Compound, Functional, Unscreened plasma frequency [eV], rms Fermi velocity ⟨v_F²⟩^(1/2) [×10⁵ m/s], ρλ [×10⁻¹⁶ Ω m²], Transport spin polarization [%]
double perovskite LiBa2OsO6, r²SCAN, 1.17, 1.57, 64.4, 97